Calculated properties

Calculations on Li2Ni3(P2O7)2 in P2_1/c, no. 14 with r2SCAN+U yield a log-log slope of magnetic moment versus volume of -0.01 and a bulk modulus of elasticity of 90.8 GPa.
With r2SCAN+rVV10, we obtain for SrScSb in I4/mmm, no. 139 a log-log slope of magnetic moment versus volume of 0.22 and a bulk modulus of elasticity of 48.4 GPa.
Calculations on Sc2FeAl8 in P4/mmm, no. 123 with r2SCAN meta-GGA yield a log-log slope of magnetic moment versus volume of 2.38 and a bulk modulus of elasticity of 96.2 GPa.
With r2SCAN meta-GGA, we obtain for BaRh2Cu in R3m, no. 160 a log-log slope of magnetic moment versus volume of 1.91 and a bulk modulus of elasticity of 73.2 GPa.
Calculations on CrSiSe2F in P4/mmm with r2SCAN meta-GGA yield a log-log slope of magnetic moment versus volume of 0.18 and a bulk modulus of elasticity of 76.6 GPa.
Calculations on Zr2WMn3 in R-3m, no. 166 with r2SCAN meta-GGA yield a log-log slope of magnetic moment versus volume of 2.46 and a bulk modulus of elasticity of 136 GPa.
Calculations on Sc3NiZn in Cmcm, no. 63 with r2SCAN meta-GGA yield a log-log slope of magnetic moment versus volume of -0.35 and a bulk modulus of elasticity of 81.4 GPa.
With r2SCAN meta-GGA, we obtain for Nb3VSe6 in P6_322, no. 182 a log-log slope of magnetic moment versus volume of 1.22 and a bulk modulus of elasticity of 79.8 GPa.
Calculations on V6WMo in P4/mmm with r2SCAN meta-GGA yield a log-log slope of magnetic moment versus volume of 8.54 and a bulk modulus of elasticity of 183 GPa.
With r2SCAN meta-GGA, we obtain for Sc2HfN2 in R-3m, no. 166 a log-log slope of magnetic moment versus volume of 0.16 and a bulk modulus of elasticity of 142 GPa.
With r2SCAN meta-GGA, we obtain for Ba2Ag2Ga in C2/m, no. 12 a log-log slope of magnetic moment versus volume of 0.56 and a bulk modulus of elasticity of 27.5 GPa.
With r2SCAN meta-GGA, we obtain for NiHf3S6 in R-3 a log-log slope of magnetic moment versus volume of 2.28 and a bulk modulus of elasticity of 70.0 GPa.
With r2SCAN meta-GGA, we obtain for quaternary Heusler MnCoNiGa a log-log slope of magnetic moment versus volume of 0.39 and a bulk modulus of elasticity of 179 GPa.
Calculations on Ti6WZn5 in Cmmm, no. 65 with r2SCAN meta-GGA yield a log-log slope of magnetic moment versus volume of 11.9 and a bulk modulus of elasticity of 130 GPa.
With r2SCAN meta-GGA, we obtain for ScCoNiIn in F-43m, no. 216 a log-log slope of magnetic moment versus volume of 0.96 and a bulk modulus of elasticity of 122 GPa.
With r2SCAN meta-GGA, we obtain for Fe2RhPd in P4/mmm, no. 123 a log-log slope of magnetic moment versus volume of 0.33 and a bulk modulus of elasticity of 190 GPa.